{"compound": "Co4Fe3Ni", "space_group": "P-6m2", "method": "PBEsol+DMFT", "electronic heat capacity coefficient γ [mJ/(mol K²)]": 108.96}
{"compound": "C3S2Ti6", "space_group": "C2/m", "method": "PBEsol+DMFT", "electronic heat capacity coefficient γ [mJ/(mol K²)]": 12.66}
{"compound": "CMgTi2", "space_group": "R-3m", "method": "r2SCAN", "energy above hull [meV/atom]": 16, "cohesive energy [eV/atom]": 5.22, "states at Fermi level [per eV per atom]": 0.55, "unenhanced Sommerfeld coefficient [mJ/(mol K²)]": 5.16, "density [g/cm³]": 3.57}
{"compound": "Sc2Mg3Co2", "space_group": "Cmmm", "method": "r2SCAN", "energy above hull [meV/atom]": 52, "cohesive energy [eV/atom]": 3.35, "states at Fermi level [per eV per atom]": 0.41, "unenhanced Sommerfeld coefficient [mJ/(mol K²)]": 6.79, "density [g/cm³]": 3.44}
{"compound": "AlSc2Si2", "space_group": "P4/mbm", "method": "r2SCAN, harmonic", "ratio of the lowest phonon gap's upper edge to its lower (1 if there is no gap) by r2SCAN": 1.16, "zero-point energy by r2SCAN [meV per atom]": 47.2, "vibrational entropy at 298 K by r2SCAN [J/(mol K)]": 115.0}
{"compound": "C6La8Rh13", "space_group": "P1", "method": "PET-OMat, harmonic, on a structure that the potential relaxed and DFT didn't", "ratio of the lowest phonon gap's upper edge to its lower (1 if there is no gap) by a learned potential": 1.12, "zero-point energy by a learned potential [meV per atom]": 39.3, "vibrational entropy at 298 K by a learned potential [J/(mol K)]": 964}
{"compound": "Zn2Ga2Sn", "space_group": "I4/mmm", "method": "r2SCAN", "energy above hull [meV/atom]": 113, "cohesive energy [eV/atom]": 2.26, "states at Fermi level [per eV per atom]": 0.31, "unenhanced Sommerfeld coefficient [mJ/(mol K²)]": 3.65, "density [g/cm³]": 6.84, "formation energy with spin-orbit coupling [eV/atom]": 0.115}
{"compound": "C2GePTi4", "space_group": "P-6m2", "method": "r2SCAN", "energy above hull [meV/atom]": 32, "cohesive energy [eV/atom]": 6.16, "states at Fermi level [per eV per atom]": 0.35, "unenhanced Sommerfeld coefficient [mJ/(mol K²)]": 6.56, "density [g/cm³]": 5.11}